With r²SCAN, we obtain for a Te_Se× center (next to 3 Mo) in a sheet of WMo2Se3Te3 (27-atom cell, from the pure elements) a formation energy of 0.65 eV.

Calculations on a Ge_Si× center (site 4 of 4) in ordered Sn0.0625Si0.4375Ge0.5 [P-42m] (32-atom cell, from the pure elements) with PET-OMat-S (machine-learned potential) yield a formation energy of -0.01 eV.

Calculations on a neutral O vacancy in PdS2O7 [P21/c] (site 4e at 0.25 0.75 0.71, O-rich) with r²SCAN yield a formation energy of 2.37 eV.

With r²SCAN, we obtain for a neutral Si vacancy in Sr11Mg2Si10 [C2/m] (site 4i at 0.24 0 0.25, Si-rich) a formation energy of 1.87 eV.

With GGA-PBEsol, we obtain for a neutral In-on-Ga antisite (site 1 of 2) in InCu3Ga4O8 [Pmm2] (32-atom cell, from the pure elements) a formation energy of 1.54 eV.

With r2SCAN+rVV10, we obtain for a V_Ga× center in K7Ga9S16 [P1] (Ga-rich) a formation energy of 0.50 eV.

Calculations on a neutral Pd-on-Pt antisite in RhPt3Pd3 [R-3] (28-atom cell, from the pure elements) with PET-OMat-S (machine-learned potential) yield a formation energy of 0.05 eV.